DFT results

- TiO2 [P63/mmc]: PBEsol unit-cell volume (12 atoms) 290.4 Å³, volume per atom 24.20 Å³